First-principles data

Calculations on Ba₃SrPu₂O₉ [C2/m, monoclinic] with DFT (r2SCAN) yield an effective density of states for holes at T = 300 K of 1.8e+20 cm⁻³, a splitting between the top valence band and the next same-spin band of 0.03 eV and a depth of the opposite-spin valence-band top below the VBM of 1.09 eV.

Calculations on Cs₂LiScCl₆ [R-3m, rhombohedral] with r2SCAN and r2SCAN+rVV10 yield a largest ωLO among the polar modes of 366 cm⁻¹.

With r2SCAN+rVV10, we obtain for CH₅S [Cc, monoclinic] a mean Bader basin volume V_Bader of C of 12.4 Å^3, a mean Bader basin volume V_Bader of H of 7.5 Å^3 and a mean Bader basin volume V_Bader of S of 26.7 Å^3.

With r2SCAN+rVV10 shifted to the HSE06 gap, we obtain for C₁₁H₁₄N₂O₄ [P2₁, monoclinic] a static index of refraction (electronic only) of 1.81, a high-frequency relative permittivity of 3.28, a RI at 589 nm of 1.91, a long-wavelength birefringence of 0.432, an optical anisotropy Δn (589 nm) of 0.536 and an Abbe's number of 6.9.

Calculations on Ca₂MnIr₃Ge₄ [P-4m2, tetragonal] with DFT (r2SCAN) yield an average Bader charge of Ca of 1.43 e, an average Bader charge of Mn of 0.64 e, an average Bader charge of Ir of -1.27 e and an average Bader charge of Ge of 0.08 e.

Calculations on YZr₂Ga [Cmcm, orthorhombic] with DFT (r2SCAN) yield a magnetization M of 0.00 μB/atom.

Calculations on lithium cadmium borate [P-1, triclinic] (600 K) with DFT (r2SCAN) yield a lattice thermal conductivity (κl) along [100] of 2.9 W m⁻¹ K⁻¹, a b-direction phonon thermal conductivity kph of 3.3 W m⁻¹ K⁻¹ and a c-axis phonon thermal conductivity kph of 2.5 W m⁻¹ K⁻¹.

With DFT (r2SCAN), we obtain for A15 iron an elastic tensor component C44 of 47.95 GPa, a maximum spin magnetic moment on a single atom of 2.819 μ_B, a Poisson's ratio (Hill) of 0.306, a polycrystalline longitudinal sound velocity of 5.844 km/s, an aggregate shear-wave velocity VS of 3.087 km/s and a θD from elastic constants of 448.9 K. As measured, Fe (Im-3m) has a Poisson's ratio of 0.28 (welded) and a longitudinal speed of sound of 5900 m/s (typical value). As measured, Fe (phase not stated) has a transverse speed of sound of 3240 m/s, or 3.24 km/s (Armco iron (commercially pure)). As measured, Fe (α, Im-3m) has a Debye temperature of 467 K (bulk). As measured, Fe (γ (fcc), Fm-3m) has an ordered moment of 0.7 μB (for Fe, approximate, metastable γ-Fe at low temperature).

With r2SCAN+rVV10, we obtain for Ga (111) [Cmce]/KNO₃ (11-20) [R3m] (remark: this method failed a lab check: work of separation) a work of separation of 0.333 J/m^2.

Calculations on La₂Pt₄P₃ [I-4m2, tetragonal] with DFT (r2SCAN) yield an ε2^inter(3 eV) of 13 and an ε2^inter(5 eV) of 10.

With DFT (r2SCAN), we obtain for a (10-11)-oriented Mn₂Al₈C₅ surface [R-3m, rhombohedral] a work function of 3.92 eV.

Calculations on Ta2WMoCo8 [P3m1] with DFT (r2SCAN) yield a cell volume per atom of 12.6 Å3/atom.

Calculations on CaCuGeO₄·H₂O [P2₁/c, monoclinic] with DFT (r2SCAN) yield a Ca RMS displacement per axis at 0 K of 0.047 angstrom, a Cu RMS displacement per axis at 0 K of 0.041 angstrom, a Ge RMS displacement per axis at 0 K of 0.036 angstrom, an O RMS displacement per axis at 0 K of 0.060 angstrom and a H RMS displacement per axis at 0 K of 0.127 angstrom.

Calculations on a vacancy on the Se sublattice (V_Se) in TeSe [P1, triclinic] (1a site at (0.5, 0.23, 0.68)) with r2SCAN+rVV10 with HSE06 band edges (remark: further charges may be stable) yield a ZPL energy for hole capture by the -2 charge state of 0.59 eV, a reorganisation energy λ for hole capture by a centre of charge -2 of 0.09 eV, a mean phonon energy ħω for hole capture at q = -2 of 13 meV, a lower bound on the HR factor for hole capture at charge -2 of 7.1, a classical activation energy for non-radiative capture of a hole by the defect with charge -2 of 0.71 eV and a luminescence peak if a centre of charge -2 captures a hole radiatively of 0.50 eV.

Calculations on ZrNi₄Ir [F-43m, cubic] with DFT (r2SCAN) yield an ε2^inter(0.5 eV) of 106, an ε2^inter(0.75 eV) of 106, an ε2^inter(1 eV) of 59, an ε2^inter(1.25 eV) of 42, an ε2^inter(1.5 eV) of 33 and an ε2^inter(2 eV) of 24.

Calculations on the H interstitial (Hᵢ) in AuAlTe₂ [Ibam, orthorhombic] with r2SCAN+rVV10 yield a change in total magnetic moment of the cell on adding one H atom of 0.00 μ_B.